Calculated properties

Compound, Symmetry, Theory, Result
Sr2CaLa2Ti3O12, "P1, #1", DFT (r2SCAN), volume 12.9 A^3/atom
LuCo3B2, "P6/mmm, #191", MS2, m_spin(Co) 0.57 Bohr magnetons